DFT results

r2SCAN run on tetragonal Bi1 Mn1 (space group P4/mmm, No. 123) finished: G = 15 GPa, Young's modulus = 40 GPa
r2SCAN run on orthorhombic In1 Rh1 Th1 (space group Pnma, No. 62) finished: G = 32 GPa, Young's modulus = 87 GPa
r2SCAN run on tetragonal Ge4 Ir1 Na1 (space group I4/mcm, No. 140), non-spin-polarized finished: G = 33 GPa, Young's modulus = 78 GPa
r2SCAN+rVV10 run on cubic Cl6 Li1 Sc1 Tl2 (space group Fm-3m, No. 225) finished: G = 17.1 GPa, Young's modulus = 44 GPa
r2SCAN run on orthorhombic Ga1 H4 Na1 (space group C222₁, No. 20) finished: G = 6.5 GPa, Young's modulus = 17 GPa
r2SCAN+rVV10 run on KTa2O4F3 (space group I4/mmm) finished: G = 71 GPa, Young's modulus = 167 GPa
r2SCAN run on orthorhombic Nb1 Ni2 Sc1 Si2 (space group Pmn2₁, No. 31) finished: G = 109 GPa, Young's modulus = 272 GPa
r2SCAN run on hexagonal Ag6 Ba2 K1 (space group P6/mmm, No. 191) finished: G = 14 GPa, Young's modulus = 38 GPa